First-principles data

Task: estimate the PET-MAD-S 1.6 (machine-learned potential) result for bismuth orthotantalate (BiTaO4) (space group Cmmm, orthorhombic).
Answer: cell volume V (12 atoms) 169.3 Å³

Task: estimate the GGA-PBEsol result for CsRbAuP (space group Ama2, orthorhombic).
Answer: cell volume (16 atoms) 510.3 Å³

Q: What does r²SCAN+U give for LiTi8O16 (space group P1, triclinic)?
A: The volume of the conventional unit cell (Z = 1) is 263.5 Å³.

Task: estimate the PET-MAD-S 1.6 (machine-learned potential) result for Cs2NaInI6 (space group P4/mmm, tetragonal).
Answer: cell volume V (10 atoms) 446.8 Å³ and volume per atom 44.68 Å³

Q: What does GGA-PBEsol give for Li2ZnGe (space group F-43m)?
A: The volume of the unit cell is 226.4 Å³ and the number of formula units Z is 4.

Task: estimate the r²SCAN result for Cd3ZnTe4 (space group Pm, monoclinic).
Answer: unit cell volume 268.0 Å³ and number of formula units Z 1

Q: What does r²SCAN give for BaSr3Zr4O12 (space group Pm, monoclinic)?
A: The unit cell volume is 283.0 Å³ and the number of formula units Z is 1.

Q: What does PET-OMat-S (machine-learned potential) give for BaCuGaP2 (space group I-4m2)?
A: The unit cell volume is 208.5 Å³ and the number of formula units Z is 2.

Task: estimate the WC result for Mg2Si (space group Fm-3m).
Answer: unit cell volume (Z = 4) 253.8 Å³ and volume per atom 21.15 Å³

Q: What does GGA-PBEsol give for CoAg3C6As6 (space group P-31m, trigonal)?
A: The cell volume V is 342.9 Å³, the number of formula units Z is 1 and the volume per atom is 21.43 Å³.

Q: What does PET-OMat-S (machine-learned potential) give for CoNiAl2 (space group R3m)?
A: The unit cell volume (hexagonal axes, 12 atoms) is 154.1 Å³ and the volume per atom is 12.84 Å³.

Task: estimate the vdW-DF-cx result for CoNiZn2 (space group P4/mmm, tetragonal).
Answer: cell volume V (Z = 1) 45.90 Å³

Task: estimate the r²SCAN result for Y2Fe3Al (space group R-3m, rhombohedral).
Answer: unit cell volume (hexagonal axes) 315.2 Å³ and number of atoms in the cell 18

Task: estimate the GGA-PBEsol result for Rb2PdF2I2 (space group Pmm2, orthorhombic).
Answer: conventional cell volume (Z = 1) 212.5 Å³

Task: estimate the r²SCAN result for MgZnSiO4 (space group Cm, monoclinic).
Answer: unit-cell volume 311.3 Å³ and number of atoms in the cell 28

Q: What does r²SCAN give for PdAl (space group Cmcm, orthorhombic)?
A: The unit cell volume is 118.3 Å³ and the number of atoms in the cell is 8.

Q: What does r²SCAN give for Cs2LiCoH6 (space group P-3m1, trigonal)?
A: The unit cell volume is 154.8 Å³, the number of formula units Z is 1 and the volume per atom is 15.48 Å³.

Task: estimate the HSE06 result for SrPb2Te3 (space group P-3m1, trigonal).
Answer: unit cell volume 214.6 Å³, number of atoms in the cell 6 and volume per atom 35.76 Å³

Q: What does r²SCAN give for Rb2Cs2Zn4AsP3 (space group Cm)?
A: The unit-cell volume is 666.9 Å³ and the number of formula units Z is 2.

Task: estimate the SevenNet-0 (machine-learned potential) result for Cu3Sc2AlO6 (space group C2/m, monoclinic).
Answer: unit cell volume 290.4 Å³ and number of atoms in the cell 24

Q: What does r²SCAN give for Na2PaTaN4 (space group P2/m, monoclinic)?
A: The volume of the unit cell (8 atoms) is 109.2 Å³.

Q: What does r²SCAN give for ZrFePo (space group F-43m, cubic)?
A: The volume of the conventional unit cell is 238.4 Å³ and the number of atoms in the cell is 12.

Q: What does r²SCAN give for LaNi3ZnAl (space group P2/m)?
A: The conventional cell volume is 93.18 Å³ and the number of atoms in the cell is 6.

Q: What does r²SCAN+rVV10 give for Pb15MnS48 (space group P1, triclinic)?
A: The cell volume V (64 atoms) is 1635 Å³ and the volume per atom is 25.54 Å³.